DFT results

Q: What does DD-RSH-CAM give for the Eu_Hg defect in tetragonal AgCuHgSiS4 (space group I-4, #82)?
A: The (+/0) thermodynamic transition level above the valence band edge is 0.42 eV and the (+/0) thermodynamic transition level below the conduction band edge is 1.48 eV.